formula, space group, method, remark, result
Fe₈Co₂SnGe, I4/mmm, r2SCAN, -, volume of the conventional unit cell (24 atoms) 302.2 Å³; volume per atom 12.59 Å³
magnesium selenate (MgSeO₄), Cmcm, r2SCAN+rVV10, -, unit-cell volume 284.2 Å³; number of atoms in the cell 24
Nb₄VN₅, I4/mmm, MACE-MPA-0 (machine-learned potential), -, cell volume V (20 atoms) 212.2 Å³
MgRhZnGa, F-43m, HSE06, -, unit cell volume (16 atoms) 235.7 Å³
RbAuF₆, R-3, PBEsol+D3(BJ), -, cell volume (hexagonal axes) 364.4 Å³; number of formula units Z 3
SiGa, I-4m2, MACE-MPA-0 (machine-learned potential), -, cell volume (Z = 2) 67.09 Å³; volume per atom 16.77 Å³
Nb₂CrN₃, Immm, PBE, -, volume of the conventional unit cell (12 atoms) 122.6 Å³
GaHf₂O₄, Pc, r2SCAN, -, cell volume 886.9 Å³; number of formula units Z 10
Na₂MgZrSe₄, P2/m, PBEsol, -, unit-cell volume 181.3 Å³; number of atoms in the cell 8; volume per atom 22.67 Å³
Cd₄P₂I₃, Pbca, optB86b-vdW, -, cell volume V 2084 Å³; number of formula units Z 8
palladium (Pd), -, optB86b-vdW, -, cell volume (4 atoms) 59.72 Å³
Au₂Cu₂In₃Sn, Pmm2, PET-OMat-S (machine-learned potential), -, cell volume V 162.1 Å³; number of atoms in the cell 8; volume per atom 20.26 Å³
Sc₄In₃Si, Pmm2, r2SCAN, -, cell volume V 181.6 Å³; number of atoms in the cell 8
HfZrTi6N8, Fmmm, PBEsol, -, volume of the unit cell 636.6 Å³; number of formula units Z 4; volume per atom 9.947 Å³
BaAu₃Si, R3m, PBEsol, -, "volume of the unit cell (hexagonal axes, Z = 3) 338.7 Å³"
Ca3Sc3Si2TaO14, P321, HSE06, -, cell volume V (23 atoms) 301.3 Å³
Ca₂SnS₄, Cmcm, r2SCAN+rVV10, -, cell volume (28 atoms) 754.6 Å³
CoS2, Pnnm, LDA, doubtful, unit cell volume 79.47 Å³; number of formula units Z 2
Ba₃Ca₂O₅, P3, r2SCAN, -, volume of the conventional unit cell 1491 Å³; number of formula units Z 8
Ni₂VP₃, Pmc2₁, r2SCAN, -, volume of the conventional unit cell (12 atoms) 146.1 Å³
ZrTiZn, I4mm, LDA, -, unit cell volume (6 atoms) 103.0 Å³
BiGeTe₃, R-3, r2SCAN, -, "unit cell volume (hexagonal axes, Z = 6) 1070 Å³"
B2 uranium monoarsenide, -, r2SCAN-L, -, unit cell volume (2 atoms) 44.98 Å³
ScSI, P3m1, PBE, -, volume of the conventional unit cell 95.19 Å³; number of atoms in the cell 3